When Li2WO4 (R-3) is measured, the formation enthalpy is -1603 kJ/mol. Li2WO4 [R-3] was studied in r2SCAN meta-GGA, where its enthalpy of formation equals -2.40 eV/atom.
Hf9Zr3N5F [P1] (far pair) was studied in HISS, where its density of states within about 0.4 eV of the Fermi energy equals 0.340 states/eV per atom.
Within r2SCAN meta-GGA, samarium oxymolybdate [C2/c, #15] (remark: without LO-TO splitting) is found to have a maximum zone-center phonon frequency (no LO-TO splitting) of 866 1/cm.
A Li-for-Mg substitution (Li_Mg) in strontium magnesium tetrafluoride [Cmc21, #36] was studied in r2SCAN with HSE06 band edges (remark: further charges may be stable), where its (0/-) charge transition level above the VBM equals 2.84 eV and its (0/-) charge transition level below the CBM equals 6.28 eV.
Within DFT (PBEsol), Cu2La2Sb2N [I4/mmm, #139] is found to have an enthalpy of formation of -0.55 eV/atom.
Within r2SCAN meta-GGA, CsSc4GeO2Te2 [P4/mmm, #123] is found to have an enthalpy of formation of -2.06 eV/atom.
Within r2SCAN+rVV10, amorphous Si76C24 at 2.428 g/cm³ (remark: a learned potential made the glass) is found to have a Young's modulus of 147.782 GPa, a bond length (mean) of 2.168 angstrom, a formation energy per atom of 0.258 eV/atom and a p of -5.152 GPa.
Within r2SCAN meta-GGA, Cr2Pt9Zn [P4/mmm, #123] is found to have a density of states at the Fermi level of 0.95 per eV per atom.
Within r2SCAN+rVV10, the (100) face of Ta2Pd3Se8 [Pbam, #55] is found to have a surface energy γ of 0.37 J/m2.
The (100) face of Yb2MgSi2 [P4/mbm, #127] (a half layer of Mg termination above Si) was studied in r2SCAN meta-GGA, where its work function equals 3.77 eV.
Within r2SCAN meta-GGA, MgCuGa5 [P4/mmm, #123] is found to have a free-carrier plasma energy without interband screening of 8.51 eV, a lowest plasmon frequency of 13.94 eV, a plasmonic quality factor −ε1/ε2 at 633 nm of 1.0, a solar absorptance αs (opaque) of 17 %, a light transmittance τv of a 10 nm layer of 11 % and a width of the hyperbolic region of 0.00 eV.
Within r2SCAN with HSE06 band edges, antisite vanadium on the Zn sublattice in AgZnVO4 [I-4, #82] (remark: further charges may be stable) is found to have a ZPL of the conduction-band-to-defect transition (initial charge state +2) of 2.28 eV, a Franck–Condon shift for electron capture at charge +2 of 0.66 eV, an average phonon energy ⟨ħω⟩ for electron trapping at a defect of charge +2 of 73 meV, a lower-bound estimate of the Huang–Rhys parameter S for electron trapping in charge state +2 of 9.0 and a PL peak position for radiative electron capture by the +2 charge state of 1.62 eV.